Simulation summary

Task: estimate the r2SCAN+rVV10 result for strontium phosphide (Ia-3) (temperature: 300 K).
Answer: cutoff frequency for 90% of the phonon heat transport 76 cm⁻¹